Computed values

Within r2SCAN+rVV10, CuInSn2Se5 (Cmc21) is found to have a mean Bader charge (Cu) of 0.46 e, a mean Bader charge (In) of 1.12 e, a mean Bader charge (Sn) of 1.03 e and a mean Bader charge (Se) of -0.73 e.
W2InCuO8 (C2/c, #15) was studied in r²SCAN, where its mean longitudinal polar phonon equals 59 meV.
AgNa3O2 (Ibam, #72) was studied in r²SCAN, where its rms displacement along one axis at 298 K (Na) equals 0.108 Å, its rms displacement along one axis at 298 K (Ag) equals 0.093 Å and its rms displacement along one axis at 298 K (O) equals 0.098 Å.
CdMgTeSe (I212121, #24) was studied in r2SCAN+SOC, where its undoped Seebeck coefficient (a, 900 K) equals -583 μV/K, its undoped Seebeck coefficient (b, 900 K) equals -574 μV/K and its undoped Seebeck coefficient (c, 900 K) equals -731 μV/K.
B incorporated on the Si sublattice (B_Si) in Al2Fe3Si3 (P-1, #2) (2i, frac. coords. 0.28 0.04 0.53, growth conditions minimizing the defect's E_form) was studied in r2SCAN with HSE06 band edges (remark: further charges may be stable), where its formation energy with Fermi level at valence band top (charge -1) equals 1.13 eV.
Within r²SCAN, Pd4Ag3Al (I4/mmm) is found to have a unscreened plasma energy of free electrons of 5.42 eV, a least unscreened plasma energy over polarisations of 5.18 eV, a plasmonic quality −ε1/ε2 at 633 nm of 0.34, a sunlight absorbed by an opaque piece of 34 %, a daylight through a 10 nm film of 28 % and a width of hyperbolic range of 0.00 eV.
Conduction-band electrons in Ag6SrF8 (R-3, #148) was studied in r2SCAN+SOC (remark: The undoped crystal's own electrons and holes change the coefficient by 10 μV/K or more up to 10¹⁸ per cm³ at 900 K, and the second set's often at heavier doping and lower temperature too. Those values hang on the gap, and on giving electrons and holes the same relaxation time. r2SCAN usually makes a gap too narrow. HSE06 gives these bands a gap of 2.39 eV), where its Seebeck coefficient at 900 K (doping 1e+18 per cm³) equals -557 μV/K, its Seebeck coefficient at 900 K (doping 1e+19 per cm³) equals -380 μV/K, its Seebeck coefficient at 900 K (doping 1e+20 per cm³) equals -192 μV/K and its Seebeck coefficient at 900 K (doping 1e+21 per cm³) equals -59 μV/K.
In2Lu6S7O5 (P1, #1) was studied in MACE-MPA-0 (machine-learned potential), where its energy of formation equals -2.21 eV per atom.
Within r²SCAN, TaTiSbO6 (P-1, #2) is found to have an elastic constant (C24) of 32.7 GPa, an elastic constant (C25) of 1.4 GPa, an elastic constant (C26) of -4.8 GPa, an elastic constant (C34) of 33.0 GPa, an elastic constant (C35) of -1.0 GPa and an elastic constant (C36) of -4.5 GPa.
Within r²SCAN, MnCu2Na2S4 (C2/m, #12) is found to have a plasma frequency of 1.54 eV, a rms Fermi velocity of 1.91 ×10⁵ m/s, a resistivity times mean free path of 43.9 ×10⁻¹⁶ Ω m², a lowest plasma frequency of 0.45 eV, a highest plasma frequency of 2.01 eV and a resistivity times mean free path along best axis of 28.0 ×10⁻¹⁶ Ω m².
NiMnSb4 (P2/m, #10) was studied in r²SCAN, where its mean spins with what they induce (Mn) equals 3.05 μB.
Within r²SCAN, the (011) facet of PtNiCa (Imma, #74) (terminated by Pt over Ca and, on the other side, terminated by Ca over Ni2Pt) is found to have a mean surface energy of 1.42 J/m² and a mean tensile surface stress averaged over directions of 2.9 N/m.